Calculated properties

Q: What does rev-vdW-DF2 give for full-Heusler Ni2ZrSn?
A: The ΔE_f is -0.54 eV per atom.

Task: estimate the r2SCAN+U+rVV10 result for orthorhombic FeBrCl in Cmc21, #36.
Answer: ΔE_f -1.02 eV per atom

Task: estimate the r2SCAN result for WC-type ZrSe in P-6m2, #187.
Answer: ΔE_f -1.56 eV per atom

Task: estimate the r2SCAN+rVV10 result for orthorhombic Ca5Sn2Sb6 in Pbam, #55.
Answer: ΔE_f -0.85 eV per atom

Task: estimate the r2SCAN result for hexagonal ordered Hf0.5Zr0.5Zn3 in P-6m2, #187.
Answer: ΔE_f -0.28 eV per atom

Q: What does r2SCAN give for LiCa2Si3 in Pnnm?
A: The ΔE_f is -0.52 eV per atom.

Q: What does PET-OMAD-S (machine-learned potential) give for orthorhombic GaAlNAs in Pmn21, #31?
A: The ΔE_f is -0.56 eV per atom.

Task: estimate the r2SCAN+rVV10 result for ZrNiGa23Al8Sb32 in Cm.
Answer: ΔE_f -0.17 eV per atom

Q: What does SevenNet-l3i5 (machine-learned potential) give for orthorhombic RuNb3CrN5 in Imm2, #44?
A: The ΔE_f is -0.52 eV per atom.

Task: estimate the r2SCAN+rVV10 result for trigonal SnAs4Te7 in P-3m1, #164.
Answer: ΔE_f -0.03 eV per atom

Task: estimate the WC result for Hf2Sn in I4/mmm (remark: doubtful: it includes the strain energy of another functional's geometry).
Answer: ΔE_f -0.36 eV per atom

Q: What does PET-OMAD-S (machine-learned potential) give for trigonal Cs3RbK2As2 in P3m1, #156?
A: The ΔE_f is -0.31 eV per atom.

Task: estimate the r2SCAN+D4 result for SrHI3O9 in P21/c.
Answer: ΔE_f -0.95 eV per atom

Q: What does r2SCAN+rVV10 give for tetragonal CaCo2As2 in I4/mmm, #139?
A: The ΔE_f is -0.61 eV per atom.

Task: estimate the SOGGA result for rhombohedral BaCaIrGa in R3m, #160 (remark: doubtful: it includes the strain energy of another functional's geometry).
Answer: ΔE_f -0.36 eV per atom

Q: What does r2SCAN give for tetragonal Co2UN2 in I41/amd, #141?
A: The ΔE_f is -0.49 eV per atom.

Q: What does HSE06 give for orthorhombic NaAgSb2 in C2221, #20?
A: The ΔE_f is -0.23 eV per atom.

Q: What does r2SCAN, corrected for spin-orbit coupling give for tetragonal UAs2 in P4/nmm, #129?
A: The ΔE_f is -0.91 eV per atom.
Experiment gives UAs2 (P4/nmm) a formation enthalpy of -252 kJ/mol (298 K).

Task: estimate the r2SCAN+rVV10 result for monoclinic C7H7FN2S in P21/c, #14.
Answer: ΔE_f -0.18 eV per atom

Task: estimate the PBEsol result for cubic Zr6CuSn in Pm-3, #200.
Answer: ΔE_f -0.23 eV per atom

Q: What does LDA give for trigonal HfW2S8 in P-3m1, #164?
A: The ΔE_f is -0.60 eV per atom.

Task: estimate the r2SCAN+rVV10 result for orthorhombic NaAuTe in Cmcm, #63 (NSP calculation).
Answer: ΔE_f -0.55 eV per atom

Q: What does r2SCAN+rVV10 give for monoclinic Na2MnScTe4 in P2/m, #10?
A: The ΔE_f is -1.04 eV per atom.

Q: What does r2SCAN give for Y2RuAgC in P4/mmm?
A: The ΔE_f is -0.44 eV per atom.